Computed values

Task: estimate the PBEsol, quasi-harmonic to first order, at constant pressure, with the electrons' part, if any result for NbP2 in C2/m.
Answer: PBEsol specific heat at constant pressure at 300 K 64.5 J/(mol K)

Task: estimate the PET-OMAD-S (machine-learned potential) result for cubic Nb₃VFe₄Sb₄ in No. 215.
Answer: mean linear thermal expansivity at 300 K 8.388 10⁻⁶/K, mode-averaged Grüneisen parameter at T = 300 K 1.892, isobaric heat capacity C_p at T = 300 K 279.2 J/(mol K) and entropy at 298.15 K 345.8 J/(mol K)

In experiments on CaSe (Fm-3m), the heat capacity is 48.1 J/(mol K) (B1, 298.15 K) and the standard entropy is 67 J/(mol K) (B1, 298.15 K).
Task: estimate the GGA-PBEsol result for rock-salt CaSe in Fm-3m.
Answer: mean linear thermal expansivity at 300 K 14.67 10⁻⁶/K, mode-averaged Grüneisen parameter at T = 300 K 1.470, isobaric heat capacity C_p at T = 300 K 48.48 J/(mol K) and entropy at 298.15 K 69.80 J/(mol K)

In experiments on BaO (Fm-3m), the linear thermal expansion coefficient is 12.8 10⁻⁶/K, the Grüneisen parameter is 1.56, the heat capacity is 47.78 J/(mol K) and the standard entropy is 72.05 J/(mol K) (298.15 K).
Task: estimate the GGA-PBEsol result for rock-salt BaO in Fm-3m.
Answer: mean linear thermal expansivity at 300 K 15.14 10⁻⁶/K, mode-averaged Grüneisen parameter at T = 300 K 1.878, isobaric heat capacity C_p at T = 300 K 48.32 J/(mol K) and entropy at 298.15 K 73.70 J/(mol K)

Q: What does GGA-PBEsol give for hexagonal SrP in No. 189?
A: The lowest q = 0 optical phonon frequency ν_opt (minus sign if imaginary) is 104.9 cm⁻¹, the mean linear thermal expansivity at 300 K is 11.89 10⁻⁶/K, the mode-averaged Grüneisen parameter at T = 300 K is 1.234, the isobaric heat capacity C_p at T = 300 K is 47.30 J/(mol K) and the entropy at 298.15 K is 67.02 J/(mol K).

Q: What does r2SCAN, harmonic give for hexagonal KZnAs in No. 187 (element: K)?
A: The r2SCAN first phonon gap ω_top/ω_bottom (no gap = 1) is 1, the DFT-r2SCAN zero point energy is 24.9 meV atom⁻¹, the S_vib(298 K, r2SCAN) is 117.3 J/(mol K), the K phonon band center from r2SCAN is 109 cm⁻¹, the K-sublattice mean force constant at the r2SCAN level is 29 N/m and the r2SCAN rms vibrational amplitude of K per Cartesian direction at 0 K is 0.0648 Å.

Task: estimate the PET-OMAD-S (machine-learned potential) result for LuHf2B6 in R-3m.
Answer: mean linear thermal expansivity at 300 K 5.816 10⁻⁶/K, mode-averaged Grüneisen parameter at T = 300 K 1.540, isobaric heat capacity C_p at T = 300 K 154.98 J/(mol K) and entropy at 298.15 K 144.27 J/(mol K)

Task: estimate the r2SCAN, harmonic result for trigonal Cs₃BaSbTe in No. 156 (element: Ba).
Answer: r2SCAN first phonon gap ω_top/ω_bottom (no gap = 1) 1, DFT-r2SCAN zero point energy 11.0 meV atom⁻¹, S_vib(298 K, r2SCAN) 355.8 J/(mol K), Ba phonon band center from r2SCAN 67 cm⁻¹, Ba-sublattice mean force constant at the r2SCAN level 41 N/m and r2SCAN rms vibrational amplitude of Ba per Cartesian direction at 0 K 0.0486 Å